Simulation summary

## tetragonal Sn3Pd12Sc in P4/mmm
r²SCAN results
E_f: -0.6 eV/atom

## trigonal W3Nb2Ti2Si4N13 in P3m1
GGA-PBEsol results
E_f: -1.2 eV/atom

## orthorhombic Nb4AsP3 in Pmm2
MS-PBEl results
E_f: -0.9 eV/atom

## orthorhombic AgLi3Br4 in Pmn21
r2SCAN+rVV10 results
E_f: -1.4 eV/atom

## monoclinic RhPdSr2O6 in C2/m
r²SCAN results
E_f: -1.7 eV/atom

## tetragonal Sn3Ir4ScSr2 in P-4m2
r²SCAN results
E_f: -0.6 eV/atom

## cubic InNbTi2 in Fm-3m
rMS-RPBEl results
E_f: -0.1 eV/atom

## MnBr2 in P-3m1
rVV10 results
E_f: -0.7 eV/atom
experiment: formation enthalpy = -92.6 kcal/mol

## monoclinic BiErSe3 in P21/m
r2SCAN+rVV10 results
E_f: -1.3 eV/atom

## Ge4Se3S in Pm
r2SCAN+D4 results
E_f: -0.2 eV/atom

## hexagonal Li3Dy3Si2Ge in P-62m
MACE-MPA-0 (machine-learned potential) results
E_f: -0.6 eV/atom

## LuSc3N4 in P4/mmm
PET-OMAD-S (machine-learned potential) results
E_f: -2.0 eV/atom

## triclinic AgCa2BaF8 in P-1
r²SCAN results
E_f: -3.4 eV/atom

## cubic WTaK2O6 in Fm-3m
r²SCAN results
E_f: -2.6 eV/atom

## trigonal Mo2GdFrO8 in P-3m1
r2SCAN+U results
E_f: -2.5 eV/atom

## tetragonal AlPdNi in P4/mbm, 1 + 1 superlattice
HSE results
E_f: -0.5 eV/atom

## orthorhombic ZnRh2Ba in Pmmn
r²SCAN results
E_f: -0.3 eV/atom

## hexagonal WZrN2 in P-6
PET-OMat-S (machine-learned potential) results
E_f: -1.0 eV/atom

## hexagonal MoBO3 in P6322
r²SCAN results
E_f: -2.1 eV/atom

## monoclinic Fe2RuBi3O9 in C2/m
BEEF-vdW results
remark: doubtful: it includes the strain energy of another functional's geometry
E_f: -1.0 eV/atom

## TaNbPdPt in P4mm
r²SCAN results
E_f: -0.5 eV/atom

## monteponite (cadmium oxide)
vdW-DF-cx results
E_f: -1.1 eV/atom
experiment: formation enthalpy = -259.4 kJ/mol, or -1.344 eV/atom (298 K)

## La2Ir3AuSi4 in P-4m2
r²SCAN results
E_f: -0.9 eV/atom

## monoclinic Ca6SrBa2 in C2/m
r²SCAN results
E_f: 0.0 eV/atom